Computed values

According to r2SCAN+D3(BJ)-ATM, Hf2PdCu2 in No. 127 has a unit cell volume of 160.7 Å³ and a number of atoms in the cell of 10. According to OFR2, GaVO4 (gallium orthovanadate) in No. 13 has a unit cell volume of 115.5 Å³ and a number of formula units Z of 2. According to r²SCAN, Zr2Hf2C3N in No. 166 has a unit cell volume (hexagonal axes) of 301.3 Å³ and a number of formula units Z of 3. At the SevenNet-l3i5 (machine-learned potential) level, Li5AgSe4 in No. 12 shows a unit cell volume (20 atoms) of 458.3 Å³. At the r²SCAN level, Ti2CuP in No. 11 shows a unit cell volume (8 atoms) of 113.8 Å³. At the SevenNet-l3i5 (machine-learned potential) level, AgBF5 in No. 85 shows a unit cell volume of 190.4 Å³, a number of atoms in the cell of 14 and a volume per atom of 13.60 Å³. At the r²SCAN level, Mn5GaS8 in No. 216 shows a unit cell volume (Z = 4) of 1056 Å³. According to r²SCAN, Y2ZnS in No. 63 has a unit cell volume (16 atoms) of 357.8 Å³. According to GGA-PBEsol, WMoN2 in No. 44 has a unit cell volume of 158.1 Å³ and a number of formula units Z of 4. At the r²SCAN level, Mn7Ru in No. 139 (remark: not the ground state; doubtful) shows a unit cell volume (16 atoms) of 174.4 Å³. At the SevenNet-l3i5+D3(BJ) (machine-learned potential) level, quartz (silicon(IV) oxide) in No. 154 shows a unit cell volume (9 atoms) of 113.5 Å³. According to r2SCAN+rVV10, AuBr2F in No. 12 has a unit cell volume (16 atoms) of 461.6 Å³. According to r²SCAN, La2AsSe in R-3m has a unit cell volume (hexagonal axes, Z = 3) of 349.9 Å³ and a volume per atom of 29.16 Å³. According to r²SCAN, Mn2VO4 in No. 36 has a unit cell volume of 280.8 Å³, a number of atoms in the cell of 28 and a volume per atom of 10.03 Å³. According to GGA-PBEsol, Ta3Mo5 in No. 155 has a unit cell volume (hexagonal axes) of 394.4 Å³ and a number of formula units Z of 3. According to PET-OMat-S (machine-learned potential), In4SbAs3 in No. 215 has a unit cell volume of 250.8 Å³, a number of atoms in the cell of 8 and a volume per atom of 31.35 Å³. At the PBE+D3 level, CH4O2Se in No. 2 shows a unit cell volume (Z = 2) of 171.7 Å³ and a volume per atom of 10.73 Å³. At the GGA-PBEsol level, Cr3Si in Fm-3m shows a unit cell volume of 179.5 Å³ and a number of formula units Z of 4. According to GGA-PBEsol, AlN (aluminium nitride) has a unit cell volume (Z = 2) of 41.92 Å³. According to r²SCAN, ZrNiCuIn in No. 216 has a unit cell volume of 252.6 Å³, a number of formula units Z of 4 and a volume per atom of 15.79 Å³. At the GGA-PBEsol level, CrMoSi3C5 in No. 160 shows a unit cell volume (hexagonal axes, Z = 3) of 328.7 Å³ and a volume per atom of 10.96 Å³. At the r²SCAN level, Sc2MgC in No. 166 shows a unit cell volume (hexagonal axes, 12 atoms) of 231.5 Å³. At the r²SCAN level, Co8Ni15B6 in No. 225 shows a unit cell volume of 1104 Å³, a number of atoms in the cell of 116 and a volume per atom of 9.520 Å³. At the LDA level, Sr3Ca in No. 194 shows a unit cell volume of 352.9 Å³ and a number of atoms in the cell of 8.